Simulation summary

| compound | symmetry | functional | hydrostatic bulk modulus [GPa] |
|---|---|---|---|
| Hf1 Se1 Te1 | C2/m, #12 | r2SCAN+rVV10 | 25.4 |
| O6 Sn1 W1 Zn1 | P-31c, #163 | DFT-r2SCAN | 200 |
| Hf3ZrO8 | P-1 | DFT-r2SCAN | 190 |
| Mg2 Mo1 Pt9 | P4/mmm, #123 | DFT-r2SCAN | 227 |